Calculated properties

r2SCAN+rVV10 gives aluminum hafnium niobium oxide glass (Al0.7Hf0.23Nb0.07O1.685) (remark: a learned potential made the glass) a density of 5.21 g/cm³.
r2SCAN+DMFT at 600 K, paramagnetic gives ZnFeO2 [Fdd2] (double counting: following, kelvin: 600) a paramagnet's gap by DMFT of 1.5 eV, a paramagnet's largest lasting local moment along one axis by DMFT of 3.83 μB and a largest instantaneous local moment along one axis by DMFT of 3.85 μB.
r2SCAN gives Ca4PS2Br [P2/m] an energy above hull of 45 meV/atom, a cohesive energy of 4.46 eV/atom and a density of 2.82 g/cm³.
r2SCAN with HSE06 band edges predicts that N_O in Sc2(SeO3)3 [P6_3/m] (Wyckoff position 6h (0.13, 0.51, 0.25), at the chemical potential limit most favourable to the defect) has a formation energy with Fermi level at valence band top (charge +1) of 3.46 eV, a formation energy with Fermi level at valence band top (charge 0) of 4.31 eV and a formation energy with Fermi level at valence band top (charge -1) of 6.77 eV.
r2SCAN predicts that CaPd3B [R3m] has a shear modulus of 26 GPa and a Young's modulus of 74 GPa.
r2SCAN predicts that the (112) surface of Au7CdAl2 [I4/mmm] has a work function of 4.63 eV.
r2SCAN+U gives Ba3LaFe2O9 [P-3m1] a computed whole band gap of the insulating spin of 1.90 eV.
r2SCAN predicts that a (0001)-oriented ZrBeB surface [P6_3/mmc] has a surface energy of 2.70 J/m2.